| Formula | Space group | Method | Result |
|---|---|---|---|
| PbTiO$_2$Se | No. 123 | GGA-PBE | unit-cell volume 84.41 Å³; number of atoms in the cell 5; volume per atom 16.88 Å³ |
| Au3Pd | Pmm2 | r2SCAN+rVV10+SOC | unit-cell volume (Z = 1) 65.86 Å³ |